Crystal, Symmetry, Method, Result
Ga4As3N, P-43m, r²SCAN, gallium phonon band centre 181 cm⁻¹; arsenic phonon band centre 190 cm⁻¹; nitrogen phonon band centre 442 cm⁻¹
Ba4FeTi2O10, Cmce, r2SCAN+U, barium phonon band centre 101 cm⁻¹; iron phonon band centre 339 cm⁻¹; titanium phonon band centre 330 cm⁻¹; oxygen phonon band centre 386 cm⁻¹
Ti3Sn7O20, Cmmm, r²SCAN, titanium phonon band centre 294 cm⁻¹; tin phonon band centre 209 cm⁻¹; oxygen phonon band centre 458 cm⁻¹
CuCrS2, R3m, r²SCAN, copper phonon band centre 113 cm⁻¹; chromium phonon band centre 227 cm⁻¹; sulfur phonon band centre 273 cm⁻¹